1. Cs2KCo3Se6 (space group C2/m), +1.2% biaxial strain in the (100) plane: GGA-PBEsol energy relative to the unstrained cell 1.698 meV/atom, mean in-plane stress, positive in tension 1.007 GPa
2. rhombohedral KClF6 (space group #148), +2.25% uniaxial strain along [11-20], other dimensions held: r2SCAN meta-GGA energy relative to the unstrained cell 0.706 meV/atom, uniaxial stress, positive in tension 0.666 GPa
3. hexagonal Ti3Al intermetallic (space group #194), +2.4% biaxial strain in the (10-10) plane: r2SCAN-L energy relative to the unstrained cell 12.24 meV/atom, mean in-plane stress, positive in tension 5.137 GPa
4. Cs2NaRhF6 (space group Fm-3m), +3% biaxial strain in the (001) plane: GGA-PBEsol energy relative to the unstrained cell 5.557 meV/atom, mean in-plane stress, positive in tension 1.685 GPa
5. orthorhombic titanium gallium germanide Ti2GaGe3 (space group #38), +1.6% biaxial strain in the (001) plane: PET-OMAD-S (machine-learned potential) energy relative to the unstrained cell 6.466 meV/atom, mean in-plane stress, positive in tension 4.026 GPa
6. rhombohedral Bi (space group #166), -0.75% uniaxial strain along [11-20]: PET-OMat-S (machine-learned potential) energy relative to the unstrained cell 0.252 meV/atom, uniaxial stress, positive in tension -0.309 GPa
7. rhombohedral francium yttrium selenide FrYSe2 (space group #166), +1.6% uniaxial strain along [11-20]: r2SCAN+SOC energy relative to the unstrained cell 1.438 meV/atom, uniaxial stress, positive in tension 0.857 GPa
8. zinc-blende ZnSe (space group F-43m), +0.5% uniaxial strain along [110]: PET-OMat-S (machine-learned potential) energy relative to the unstrained cell 0.129 meV/atom, uniaxial stress, positive in tension 0.364 GPa
9. CoB (space group Pnma), +1.6% biaxial strain in the (001) plane: HSE06 hybrid DFT energy relative to the unstrained cell 6.459 meV/atom, mean in-plane stress, positive in tension 8.440 GPa
10. tetragonal silver zinc indium oxide AgZn2InO4 (space group #121), -3% uniaxial strain along [110], other dimensions held: GGA-PBEsol energy relative to the unstrained cell 6.230 meV/atom, uniaxial stress, positive in tension -4.917 GPa
11. triclinic ordered Cu2HgSi0.5Ge0.5S2Se2 (space group #1), -0.8% biaxial strain in the (010) plane: r2SCAN meta-GGA energy relative to the unstrained cell 1.244 meV/atom, mean in-plane stress, positive in tension -1.064 GPa
12. Al6P3AsSb2 (space group P3m1), +1% uniaxial strain along [0001], other dimensions held: mBEEF energy relative to the unstrained cell 1.134 meV/atom, uniaxial stress, positive in tension 1.575 GPa
13. chalcopyrite CuInS2 (space group I-42d), -3% biaxial strain in the (001) plane: r2SCAN meta-GGA energy relative to the unstrained cell 9.229 meV/atom, mean in-plane stress, positive in tension -2.378 GPa
14. tetragonal rubidium magnesium copper telluride RbMgCuTe2 (space group #119), +3% uniaxial strain along [110]: PET-OMAD-S (machine-learned potential) energy relative to the unstrained cell 2.145 meV/atom, uniaxial stress, positive in tension 0.757 GPa
15. Ga3AlP4 (space group P-4m2), -0.75% biaxial strain in the (001) plane: GFN1-xTB (tight binding) energy relative to the unstrained cell 0.809 meV/atom, mean in-plane stress, positive in tension -0.792 GPa
16. rhombohedral Cu3Ag3In2 intermetallic (space group #166), -1.5% biaxial strain in the (10-10) plane: GGA-PBEsol (remark: doubtful) energy relative to the unstrained cell 2.766 meV/atom
17. rhombohedral ordered In0.5Ga0.5P0.25As0.75 (space group #160), +3% biaxial strain in the (10-10) plane, other dimensions held: PET-OMAD-S (machine-learned potential) energy relative to the unstrained cell 18.76 meV/atom, mean in-plane stress, positive in tension 3.775 GPa
18. rhombohedral manganese zirconium oxide MnZrO3 (space group #161), +0.75% biaxial strain in the (0001) plane: rigid-ion Morse (force field) energy relative to the unstrained cell 1.130 meV/atom, mean in-plane stress, positive in tension 1.952 GPa
19. trigonal ordered In0.25Ga0.75P0.75Sb0.25 (space group #156), +1.6% biaxial strain in the (11-20) plane: r2SCAN+D3(BJ)-ATM+SOC energy relative to the unstrained cell 5.546 meV/atom, mean in-plane stress, positive in tension 2.336 GPa
20. trigonal Sr3Ga3Ge2TaO14 (space group #150), +3% biaxial strain in the (0001) plane, other dimensions held: r2SCAN meta-GGA (remark: doubtful: two programs disagree under PBEsol) energy relative to the unstrained cell 15.67 meV/atom
21. kesterite ZnCu2GeTe4, +2% uniaxial strain along [100]: DFT-LDA energy relative to the unstrained cell 1.587 meV/atom, uniaxial stress, positive in tension 0.995 GPa
22. monoclinic vanadium tin oxide V3SnO8 (space group #3), +2.25% biaxial strain in the (100) plane, other dimensions held: MACE-MPA-0 (machine-learned potential) energy relative to the unstrained cell 12.62 meV/atom, mean in-plane stress, positive in tension 7.932 GPa
23. Yb3InC (space group Pm-3m), -1% uniaxial strain along [111]: CHGNet 0.3.0 (machine-learned potential) energy relative to the unstrained cell 0.341 meV/atom, uniaxial stress, positive in tension -0.417 GPa
24. InSbS4 (space group P2/m), -1.5% uniaxial strain along [010]: MACE-MPA-0+D3(BJ) (machine-learned potential) (remark: doubtful: it relaxed to a cell whose proportions differ from the given one's by over 8%) energy relative to the unstrained cell 1.531 meV/atom, uniaxial stress, positive in tension -1.515 GPa
25. ScTiZr6Cu4 (space group I4mm), +2.4% biaxial strain in the (001) plane: SevenNet-l3i5 (machine-learned potential) energy relative to the unstrained cell 4.506 meV/atom, mean in-plane stress, positive in tension 1.536 GPa
26. Fe5PtCoNi3 (space group P4mm), -1.6% biaxial strain in the (001) plane: MACE-MPA-0 (machine-learned potential) energy relative to the unstrained cell 3.308 meV/atom, mean in-plane stress, positive in tension -2.859 GPa
27. rhombohedral TiSiC2 (space group #160), +2% biaxial strain in the (0001) plane, other dimensions held: SevenNet-l3i5 (machine-learned potential) energy relative to the unstrained cell 11.44 meV/atom, mean in-plane stress, positive in tension 7.585 GPa
28. half-Heusler NiYSb, -3.6% biaxial strain in the (001) plane: PET-MAD-S 1.6+D3(BJ) (machine-learned potential) energy relative to the unstrained cell 41.64 meV/atom, mean in-plane stress, positive in tension -9.669 GPa
29. monoclinic ordered ZnTe0.5Se0.5 (space group #8), +0.8% biaxial strain in the (001) plane: Stillinger-Weber (force field) energy relative to the unstrained cell 0.417 meV/atom, mean in-plane stress, positive in tension 0.254 GPa
30. LaAuS2 (space group P21/m), +1.2% uniaxial strain along [100]: GGA-PBEsol energy relative to the unstrained cell 0.572 meV/atom, uniaxial stress, positive in tension 0.485 GPa
31. monoclinic CoPtAl2 intermetallic (space group #4), -0.75% uniaxial strain along [100]: PET-OMat-S (machine-learned potential) energy relative to the unstrained cell 0.459 meV/atom, uniaxial stress, positive in tension -1.460 GPa
32. chalcopyrite MgSiP2 (space group #122), -1% uniaxial strain along [110]: BLYP energy relative to the unstrained cell 0.644 meV/atom, uniaxial stress, positive in tension -0.931 GPa